Within r²SCAN, HfTi3N4 [Cmmm] (remark: 100% if the elements aren't told apart) is found to have a percentage of total facet area from the dominant form in the equilibrium morphology of 67 %.